Computed values

compound & space group & method & result \\
\hline
LaRh$_{2}$Al$_{2}$ & I4/mmm, #139 & DFT-r2SCAN & unit cell volume 188.0 Å³; number of atoms in the cell 10 \\
Mg2RhHg2 & I4/mmm & DFT-r2SCAN & cell volume V (Z = 2) 188.2 Å³ \\